Simulation summary

SnPdYLi (F-43m)
functional: SevenNet-0 (machine-learned potential)
unit cell volume: 305.4 Å³
number of formula units Z: 4